PdZr6C4 (Cmcm) by r2SCAN → E above hull 3 meV atom⁻¹, atomisation energy per atom 7.15 eV atom⁻¹, density of states at the Fermi level 0.32 per eV per atom, γ_band 8.4 mJ/(mol K²), density 6.97 g/cm³
Ga12AuLa2 (P4/nbm) by r2SCAN → E above hull 17 meV atom⁻¹, atomisation energy per atom 3.46 eV atom⁻¹, density of states at the Fermi level 0.27 per eV per atom, γ_band 9.6 mJ/(mol K²), density 7.20 g/cm³, formation energy with SOC -0.438 eV atom⁻¹
CsSe2 (C2/c) by r2SCAN+rVV10 → E above hull 10 meV atom⁻¹, atomisation energy per atom 2.91 eV atom⁻¹, density of states at the Fermi level 0.06 per eV per atom, γ_band 0.39 mJ/(mol K²), density 4.58 g/cm³
ScZrFeNi (P4mm) by r2SCAN → E above hull 117 meV atom⁻¹, atomisation energy per atom 4.97 eV atom⁻¹, density of states at the Fermi level 0.56 per eV per atom, γ_band 5.28 mJ/(mol K²), density 6.49 g/cm³
ZrCu2 (P6/mmm) by r2SCAN → E above hull 22 meV atom⁻¹, atomisation energy per atom 4.65 eV atom⁻¹, density of states at the Fermi level 0.43 per eV per atom, γ_band 3.06 mJ/(mol K²), density 7.99 g/cm³
RhNi2V (Pmmn) by r2SCAN → E above hull 6 meV atom⁻¹, atomisation energy per atom 5.14 eV atom⁻¹, density of states at the Fermi level 0.55 per eV per atom, γ_band 5.16 mJ/(mol K²), density 9.58 g/cm³
Pd4SiAs (Pnma) by r2SCAN → E above hull 0.0 meV atom⁻¹, atomisation energy per atom 4.55 eV atom⁻¹, density of states at the Fermi level 0.36 per eV per atom, γ_band 5.04 mJ/(mol K²), density 9.83 g/cm³
RhMg11La (C2/m) by r2SCAN → E above hull 29 meV atom⁻¹, atomisation energy per atom 2.32 eV atom⁻¹, density of states at the Fermi level 0.53 per eV per atom, γ_band 16.4 mJ/(mol K²), density 2.88 g/cm³
Y3Ru (Cmcm) by r2SCAN → E above hull 26 meV atom⁻¹, atomisation energy per atom 4.93 eV atom⁻¹, density of states at the Fermi level 0.94 per eV per atom, γ_band 8.84 mJ/(mol K²), density 5.67 g/cm³
CoLa2Si3 (Fmmm) by r2SCAN → E above hull 11 meV atom⁻¹, atomisation energy per atom 5.16 eV atom⁻¹, density of states at the Fermi level 0.44 per eV per atom, γ_band 6.18 mJ/(mol K²), density 5.47 g/cm³
Sc2LiCs3Cl9 (P-3m1) by r2SCAN+rVV10 → E above hull 16 meV atom⁻¹, atomisation energy per atom 4.03 eV atom⁻¹, density of states at the Fermi level 0.25 per eV per atom, γ_band 8.8 mJ/(mol K²), density 3.38 g/cm³
PdRh2Ni7 (P-1) by r2SCAN → E above hull 35 meV atom⁻¹, atomisation energy per atom 4.72 eV atom⁻¹, density of states at the Fermi level 0.99 per eV per atom, γ_band 23.4 mJ/(mol K²), density 10.15 g/cm³
AuY3O (Cmcm) by r2SCAN → E above hull 58 meV atom⁻¹, atomisation energy per atom 5.38 eV atom⁻¹, density of states at the Fermi level 0.79 per eV per atom, γ_band 9.30 mJ/(mol K²), density 7.50 g/cm³, formation energy with SOC -1.678 eV atom⁻¹
Mn6LiP4 (P-6m2) by r2SCAN → E above hull 43 meV atom⁻¹, atomisation energy per atom 3.71 eV atom⁻¹, density of states at the Fermi level 0.42 per eV per atom, γ_band 10.9 mJ/(mol K²), density 5.52 g/cm³
In2PtPd3 (Cmmm) by r2SCAN → E above hull 41 meV atom⁻¹, atomisation energy per atom 4.31 eV atom⁻¹, density of states at the Fermi level 0.31 per eV per atom, γ_band 4.32 mJ/(mol K²), density 12.45 g/cm³, formation energy with SOC -0.504 eV atom⁻¹
ZnHf2Ge2 (C2/m) by r2SCAN → E above hull 48 meV atom⁻¹, atomisation energy per atom 4.90 eV atom⁻¹, density of states at the Fermi level 0.21 per eV per atom, γ_band 2.50 mJ/(mol K²), density 10.91 g/cm³, formation energy with SOC -0.508 eV atom⁻¹
SnGaPd4Ba2 (P-3m1) by r2SCAN → E above hull 51 meV atom⁻¹, atomisation energy per atom 4.03 eV atom⁻¹, density of states at the Fermi level 0.52 per eV per atom, γ_band 9.84 mJ/(mol K²), density 7.39 g/cm³, formation energy with SOC -0.703 eV atom⁻¹
Al2AuSr (Cmcm) by r2SCAN → E above hull 66 meV atom⁻¹, atomisation energy per atom 3.63 eV atom⁻¹, density of states at the Fermi level 0.54 per eV per atom, γ_band 5.08 mJ/(mol K²), density 6.22 g/cm³, formation energy with SOC -0.548 eV atom⁻¹
Ag3SbBr8 (R-3m) by r2SCAN+rVV10 → E above hull 33 meV atom⁻¹, atomisation energy per atom 2.44 eV atom⁻¹, density of states at the Fermi level 0.84 per eV per atom, γ_band 23.8 mJ/(mol K²), density 5.36 g/cm³, formation energy with SOC -0.421 eV atom⁻¹
platinum (Pt) (R-3m) by r2SCAN → E above hull 44 meV atom⁻¹, atomisation energy per atom 5.64 eV atom⁻¹, density of states at the Fermi level 1.67 per eV per atom, γ_band 3.94 mJ/(mol K²), density 21.09 g/cm³, formation energy with SOC 0.040 eV atom⁻¹ [measured: Pt (Fm-3m): cohesive energy 565.7 kJ/mol, or 5.863 eV per atom (heat of sublimation), Sommerfeld coefficient 6.8 mJ/(mol K²) (low-temperature calorimetry), density 21.45 g/cm³ (pure)]
AuPt2Pd3 (P4/mmm) by r2SCAN → E above hull 18 meV atom⁻¹, atomisation energy per atom 4.56 eV atom⁻¹, density of states at the Fermi level 1.29 per eV per atom, γ_band 18.24 mJ/(mol K²), density 16.25 g/cm³, formation energy with SOC -0.056 eV atom⁻¹
Pt2MgSc3 (P4/mmm) by r2SCAN → E above hull 90 meV atom⁻¹, atomisation energy per atom 5.10 eV atom⁻¹, density of states at the Fermi level 0.56 per eV per atom, γ_band 7.98 mJ/(mol K²), density 7.90 g/cm³, formation energy with SOC -0.896 eV atom⁻¹
Co2Ni3 (R-3m) by r2SCAN → E above hull 26 meV atom⁻¹, atomisation energy per atom 4.68 eV atom⁻¹, density of states at the Fermi level 0.97 per eV per atom, γ_band 11.45 mJ/(mol K²), density 9.22 g/cm³ [measured: Co0.4Ni0.6 (alloy, Fm-3m): density 9 g/cm³ (film, electrodeposited)]
IrMoZr2 (Fm-3m) by r2SCAN → E above hull 32 meV atom⁻¹, atomisation energy per atom 6.58 eV atom⁻¹, density of states at the Fermi level 0.84 per eV per atom, γ_band 7.96 mJ/(mol K²), density 10.92 g/cm³, formation energy with SOC -0.553 eV atom⁻¹
TiCoIn5 (P4/mmm) by r2SCAN → E above hull 91 meV atom⁻¹, atomisation energy per atom 3.11 eV atom⁻¹, density of states at the Fermi level 0.45 per eV per atom, γ_band 7.35 mJ/(mol K²), density 7.92 g/cm³
SnPt12Hf3 (P4/mmm) by r2SCAN → E above hull 0.0 meV atom⁻¹, atomisation energy per atom 6.63 eV atom⁻¹, density of states at the Fermi level 0.13 per eV per atom, γ_band 4.8 mJ/(mol K²), density 19.25 g/cm³, formation energy with SOC -0.938 eV atom⁻¹
Zn4Ni5Mo (P4/mmm) by r2SCAN → E above hull 11 meV atom⁻¹, atomisation energy per atom 3.68 eV atom⁻¹, density of states at the Fermi level 0.42 per eV per atom, γ_band 10.0 mJ/(mol K²), density 9.14 g/cm³
SnAu6Sr2 (Fm-3m) by r2SCAN → E above hull 38 meV atom⁻¹, atomisation energy per atom 3.60 eV atom⁻¹, density of states at the Fermi level 0.36 per eV per atom, γ_band 7.65 mJ/(mol K²), density 11.43 g/cm³, formation energy with SOC -0.548 eV atom⁻¹
BaNaAs2 (Pnma) by r2SCAN+rVV10 → E above hull 42 meV atom⁻¹, atomisation energy per atom 3.25 eV atom⁻¹, density of states at the Fermi level 0.23 per eV per atom, γ_band 2.20 mJ/(mol K²), density 4.62 g/cm³
CoZrSi (Cmcm) by r2SCAN → E above hull 55 meV atom⁻¹, atomisation energy per atom 5.79 eV atom⁻¹, density of states at the Fermi level 0.37 per eV per atom, γ_band 2.64 mJ/(mol K²), density 6.72 g/cm³
Ru2LaAs2 (P4/nmm) by r2SCAN → E above hull 65 meV atom⁻¹, atomisation energy per atom 5.26 eV atom⁻¹, density of states at the Fermi level 0.63 per eV per atom, γ_band 7.40 mJ/(mol K²), density 8.84 g/cm³
CuBa2S2Br2 (I4/mmm) by r2SCAN+rVV10 → E above hull 4 meV atom⁻¹, atomisation energy per atom 4.41 eV atom⁻¹, density of states at the Fermi level 0.16 per eV per atom, γ_band 2.73 mJ/(mol K²), density 4.94 g/cm³